crystal	space group	theory	⟨ε_2^inter⟩ (λ = 800–2500 nm)	mean absorption cross section per unit volume of a small sphere in water at wavelengths from 700 to 1350 nm [μm² per μm³]	mean absorption cross section per unit volume of a small sphere in water at wavelengths from 400 to 700 nm [μm² per μm³]
Ti5AlSb2	I4/mcm	DFT-r2SCAN	36.7	6.0	15.9